Simulation summary

Q: What does r2SCAN+rVV10 give for glassy Al₂₄.₃Zr₁₇.₆O₃₀.₈N₂₇.₃ (remark: a learned potential made the glass; this method failed its lab check; its conductivities tend to be low)?
A: The AF thermal conductivity at 300 K is 1.04 W m⁻¹ K⁻¹ and the D_th at 300 K is 0.436 mm²/s.

Q: What does r2SCAN+rVV10 give for amorphous Si94P6 oxide (remark: a learned potential made the glass; this method failed its lab check; its conductivities tend to be low)?
A: The AF thermal conductivity at 300 K is 0.896 W m⁻¹ K⁻¹ and the D_th at 300 K is 0.546 mm²/s.